formula  space group  method  remark  result
ZrSe2S  No. 11  r2SCAN with spin–orbit coupling  The undoped crystal's own electrons and holes change the coefficient by 10 μV/K or more up to 10¹⁸ per cm³ at 600 K and up to 10¹⁹ at 900 K, and the second set's often at heavier doping and lower temperature too. Those values, of which some even have their sign reversed, hang on the gap, and on giving electrons and holes the same relaxation time. r2SCAN usually makes a gap too narrow. HSE06 gives these bands a gap of 1.25 eV  intrinsic σ/τ at 600 K 0.014 ×10¹⁸ per Ω m s; intrinsic σ/τ at 900 K 0.30 ×10¹⁸ per Ω m s
potassium thallium oxide (KTlO)  No. 12  HSE06 with spin–orbit coupling  -  intrinsic σ/τ at 900 K 0.00011 ×10¹⁸ per Ω m s
YPS  No. 62  r2SCAN with spin–orbit coupling  The undoped crystal's own electrons and holes change the coefficient by 10 μV/K or more up to 10¹⁹ per cm³ at 600 K and up to 10²⁰ at 900 K, and the second set's often at heavier doping and lower temperature too. Those values, of which some even have their sign reversed, hang on the gap, and on giving electrons and holes the same relaxation time. r2SCAN usually makes a gap too narrow. HSE06 gives these bands a gap of 0.89 eV  relaxation-time-normalized electrical conductivity of the undoped crystal parallel to the a axis at 300 K 0.00051 ×10¹⁸ per Ω m s; relaxation-time-normalized electrical conductivity of the undoped crystal parallel to the a axis at 600 K 0.21 ×10¹⁸ per Ω m s; relaxation-time-normalized electrical conductivity of the undoped crystal parallel to the a axis at 900 K 1.9 ×10¹⁸ per Ω m s; ratio of b-axis electrical conductivity to relaxation time at 300 K without doping 0.00016 ×10¹⁸ per Ω m s; ratio of b-axis electrical conductivity to relaxation time at 600 K without doping 0.061 ×10¹⁸ per Ω m s; ratio of b-axis electrical conductivity to relaxation time at 900 K without doping 0.55 ×10¹⁸ per Ω m s
defect chalcopyrite mercury gallium telluride  -  HSE06 with spin–orbit coupling  -  relaxation-time-normalized electrical conductivity of the undoped crystal parallel to the a axis at 600 K 1.9e-05 ×10¹⁸ per Ω m s; relaxation-time-normalized electrical conductivity of the undoped crystal parallel to the a axis at 900 K 0.0024 ×10¹⁸ per Ω m s; conductivity-to-relaxation-time ratio (undoped, c direction, 600 K) 1.4e-05 ×10¹⁸ per Ω m s; conductivity-to-relaxation-time ratio (undoped, c direction, 900 K) 0.0019 ×10¹⁸ per Ω m s
yttrium molybdenum nitride (YMoN3)  No. 40  r2SCAN with spin–orbit coupling  The undoped crystal's own electrons and holes change the coefficient by 10 μV/K or more up to 10¹⁸ per cm³ at 900 K, and the second set's often at heavier doping and lower temperature too. Those values hang on the gap, and on giving electrons and holes the same relaxation time. r2SCAN usually makes a gap too narrow. HSE06 gives these bands a gap of 1.98 eV  relaxation-time-normalized electrical conductivity of the undoped crystal parallel to the a axis at 600 K 0.00014 ×10¹⁸ per Ω m s; relaxation-time-normalized electrical conductivity of the undoped crystal parallel to the a axis at 900 K 0.013 ×10¹⁸ per Ω m s; ratio of b-axis electrical conductivity to relaxation time at 600 K without doping 4.4e-06 ×10¹⁸ per Ω m s; ratio of b-axis electrical conductivity to relaxation time at 900 K without doping 0.00037 ×10¹⁸ per Ω m s; conductivity-to-relaxation-time ratio (undoped, c direction, 600 K) 5.5e-05 ×10¹⁸ per Ω m s; conductivity-to-relaxation-time ratio (undoped, c direction, 900 K) 0.0056 ×10¹⁸ per Ω m s
In4GeSb2Te  No. 121  r2SCAN with spin–orbit coupling  The undoped crystal's own electrons and holes change the coefficient by 10 μV/K or more up to 10¹⁹ per cm³ at 300 K, up to 10¹⁹ at 600 K and up to 10¹⁹ at 900 K, and the second set's often at heavier doping and lower temperature too. Those values, of which some even have their sign reversed, hang on the gap, and on giving electrons and holes the same relaxation time. r2SCAN usually makes a gap too narrow. HSE06 gives these bands a gap of 0.22 eV  relaxation-time-normalized electrical conductivity of the undoped crystal parallel to the a axis at 300 K 0.32 ×10¹⁸ per Ω m s; relaxation-time-normalized electrical conductivity of the undoped crystal parallel to the a axis at 600 K 0.90 ×10¹⁸ per Ω m s; relaxation-time-normalized electrical conductivity of the undoped crystal parallel to the a axis at 900 K 1.7 ×10¹⁸ per Ω m s; conductivity-to-relaxation-time ratio (undoped, c direction, 300 K) 0.26 ×10¹⁸ per Ω m s; conductivity-to-relaxation-time ratio (undoped, c direction, 600 K) 0.77 ×10¹⁸ per Ω m s; conductivity-to-relaxation-time ratio (undoped, c direction, 900 K) 1.5 ×10¹⁸ per Ω m s
zinc indium gallium telluride (ZnInGaTe4)  No. 82  r2SCAN with spin–orbit coupling  -  relaxation-time-normalized electrical conductivity of the undoped crystal parallel to the a axis at 600 K 3.1e-05 ×10¹⁸ per Ω m s; relaxation-time-normalized electrical conductivity of the undoped crystal parallel to the a axis at 900 K 0.0037 ×10¹⁸ per Ω m s; conductivity-to-relaxation-time ratio (undoped, c direction, 600 K) 2.4e-05 ×10¹⁸ per Ω m s; conductivity-to-relaxation-time ratio (undoped, c direction, 900 K) 0.0028 ×10¹⁸ per Ω m s
ruthenium(III) bromide  No. 59  r2SCAN with spin–orbit coupling  The undoped crystal's own electrons and holes change the coefficient by 10 μV/K or more up to 10²⁰ per cm³ at 300 K, up to 10²¹ at 600 K and up to 10²¹ at 900 K, and the second set's often at heavier doping and lower temperature too. Those values, of which some even have their sign reversed, hang on the gap, and on giving electrons and holes the same relaxation time. r2SCAN usually makes a gap too narrow. HSE06 gives these bands a gap of 1.11 eV; The holes are so heavy that they may hop rather than move in bands, which the calculation assumes  relaxation-time-normalized electrical conductivity of the undoped crystal parallel to the a axis at 300 K 0.84 ×10¹⁸ per Ω m s; relaxation-time-normalized electrical conductivity of the undoped crystal parallel to the a axis at 600 K 7.9 ×10¹⁸ per Ω m s; relaxation-time-normalized electrical conductivity of the undoped crystal parallel to the a axis at 900 K 18 ×10¹⁸ per Ω m s
hafnium nickel silicide (HfNiSi)  No. 62  HSE06 with spin–orbit coupling  -  intrinsic σ/τ at 300 K 26 ×10¹⁸ per Ω m s; intrinsic σ/τ at 600 K 29 ×10¹⁸ per Ω m s; intrinsic σ/τ at 900 K 34 ×10¹⁸ per Ω m s
Cu2ZnSnTe3Se  No. 8  r2SCAN with spin–orbit coupling  The undoped crystal's own electrons and holes change the coefficient by 10 μV/K or more up to 10²⁰ per cm³ at 300 K, up to 10²⁰ at 600 K and up to 10²⁰ at 900 K, and the second set's often at heavier doping and lower temperature too. Those values, of which some even have their sign reversed, hang on the overlap, and on giving electrons and holes the same relaxation time. r2SCAN can close a real gap. HSE06 gives these bands a gap of 0.27 eV  intrinsic σ/τ at 300 K 4.6 ×10¹⁸ per Ω m s; intrinsic σ/τ at 600 K 6.5 ×10¹⁸ per Ω m s; intrinsic σ/τ at 900 K 9.4 ×10¹⁸ per Ω m s
GST  No. 8  HSE06 with spin–orbit coupling  -  smallest principal value of intrinsic σ/τ at 300 K 2.3 ×10¹⁸ per Ω m s; smallest principal value of intrinsic σ/τ at 600 K 3.9 ×10¹⁸ per Ω m s; smallest principal value of intrinsic σ/τ at 900 K 6.2 ×10¹⁸ per Ω m s
Pd5InP  P4/mmm  r2SCAN with spin–orbit coupling  The undoped crystal's own electrons and holes change the coefficient by 10 μV/K or more up to 10²¹ per cm³ at 300 K, up to 10²¹ at 600 K and up to 10²¹ at 900 K, and the second set's often at heavier doping and lower temperature too. Those values, of which some even have their sign reversed, hang on the overlap, and on giving electrons and holes the same relaxation time. r2SCAN can close a real gap  relaxation-time-normalized electrical conductivity of the undoped crystal parallel to the a axis at 300 K 200 ×10¹⁸ per Ω m s; relaxation-time-normalized electrical conductivity of the undoped crystal parallel to the a axis at 600 K 200 ×10¹⁸ per Ω m s; relaxation-time-normalized electrical conductivity of the undoped crystal parallel to the a axis at 900 K 210 ×10¹⁸ per Ω m s; conductivity-to-relaxation-time ratio (undoped, c direction, 300 K) 300 ×10¹⁸ per Ω m s; conductivity-to-relaxation-time ratio (undoped, c direction, 600 K) 300 ×10¹⁸ per Ω m s; conductivity-to-relaxation-time ratio (undoped, c direction, 900 K) 300 ×10¹⁸ per Ω m s